First-principles data

Formula & Space group & Method & Result \\
\hline
Ca2Rh4AlSi3 & P-4m2 & r2SCAN & shear modulus 49.5 GPa; Young's modulus 133 GPa; Poisson ratio 0.34; density 5.95 g/cm³; hydrostatic bulk modulus 138 GPa; universal anisotropy index 0.31 \\
ScCoNiIn & F-43m & r2SCAN & shear modulus 73.1 GPa; Young's modulus 183 GPa; Poisson ratio 0.25; density 7.55 g/cm³; hydrostatic bulk modulus 123 GPa; universal anisotropy index 0.39 \\
SrYScO4 & Pnma & r2SCAN & shear modulus 77 GPa; Young's modulus 194 GPa \\
LiCuPo & F-43m & r2SCAN & shear modulus 28 GPa; Young's modulus 72 GPa \\
ScCu2 & I4/mmm & PBEsol & shear modulus 48 GPa; Young's modulus 126 GPa \\
SnAt2 & P-3m1 & r2SCAN & shear modulus 6 GPa; Young's modulus 15 GPa \\
CuZn2(AsO4)2 & P-1 & r²SCAN+U & shear modulus 39 GPa; Young's modulus 103 GPa \\
LiTbO2 & Pnma & r2SCAN & shear modulus 62.6 GPa; Young's modulus 161 GPa; Poisson ratio 0.29; density 6.53 g/cm³; hydrostatic bulk modulus 127 GPa; universal anisotropy index 0.24 \\
FeSi4P4 & P1 & r2SCAN & shear modulus 100 GPa; Young's modulus 235 GPa; Poisson ratio 0.17; density 3.39 g/cm³; hydrostatic bulk modulus 120 GPa; universal anisotropy index 0.37 \\
Sc6MgRh5 & Immm & r2SCAN & shear modulus 50.5 GPa; Young's modulus 134 GPa; Poisson ratio 0.32; density 6.49 g/cm³; hydrostatic bulk modulus 126 GPa; universal anisotropy index 0.01 \\